DFT results

Compound & Symmetry & Functional & Result \\
\hline
HfZn2Al & P4/mmm & DFT (PBEsol) & net magnetic moment 0.00 μB/formula unit \\
PtBe5 & F-43m & r2SCAN meta-GGA & magnetic moment 0.00 μB per formula unit \\
NiHfCl6 & P-31c & r²SCAN+rVV10 & net magnetic moment 0.00 μB/formula unit \\
Na4TiO4 & P-1 & r2SCAN meta-GGA & net moment per formula unit 0.00 μB \\